Simulation summary

[HSE06] Zn3(AsO4)2 in P2_1/c, (001) slab, terminated by half a layer of Zn over O, from the bulk band edges: surface ionization energy = 8.26 eV
[HSE06] MoBr3 in P6_3/mcm: sizes of the largest moments within atomic spheres (Mo) = 2.14 μB
[r²SCAN + spin-orbit coupling] MnGa2S4 in P-42m: magnetic anisotropy constant = -0.020 MJ/m³, magnetic anisotropy energy = -0.019 meV per magnetic atom
[r²SCAN + spin-orbit coupling] Mg6SeS5 in C2/m, electron transport: Seebeck coefficient at 300 K (doping 1e+18 per cm³) = -455 μV/K, Seebeck coefficient at 300 K (doping 1e+19 per cm³) = -261 μV/K, Seebeck coefficient at 300 K (doping 1e+20 per cm³) = -97 μV/K, Seebeck coefficient at 300 K (doping 1e+21 per cm³) = -26 μV/K
[r2SCAN] Sr6Mg2N in Fm-3m: field gradient Vzz (Sr) = -6.61 ×10²¹ V/m², field gradient's asymmetry (Sr) = 0.00, quadrupole coupling size (Sr) = 48.8 MHz, highest NQR line (Sr) = 8.13 MHz, field gradient Vzz (Mg) = 0.00 ×10²¹ V/m², field gradient Vzz (N) = 0.00 ×10²¹ V/m²
[r²SCAN with HSE06 band edges] MgSO4·H2O in C2/c, Li_Mg, at the defect's most favorable μ limit (remark: further charges may be stable): formation energy with Fermi level in mid gap = -0.79 eV
[HSE06] YPS4 in I41/acd, As on S's site, site 32g at 0.09 0.11 0.0: transition level above valence band (+3/+1) = 0.22 eV, transition level below conduction band (+3/+1) = 2.99 eV, transition level above valence band (+1/-1) = 1.72 eV, transition level below conduction band (+1/-1) = 1.49 eV
[r2SCAN] TaNbNiPt in P4mm: electrons per atom (filled shells, Pt 5d) = 8.8, band centre from the Fermi level (filled shells, Pt 5d) = -4.26 eV